Simulation summary

* cubic perovskite strontium chromite (#221): r2SCAN net moment per formula unit 0.00 μB
* KGdTe4 (#125): r²SCAN+rVV10 net moment per formula unit 0.00 μB